Calculated properties

Sc₄MgIn₅ in P4/mmm, No. 123 | r2SCAN meta-GGA | resistivity × MFP, worst axis 21.5 ×10⁻¹⁶ Ω m²